DFT results

Ca2ThTe3S [Amm2]; HSE06 (remark: doubtful: it includes the strain energy of another functional's geometry); energy of mixing from Ca2ThTe4 and Ca2ThS4 in the Cmmm structure 4.639 meV/atom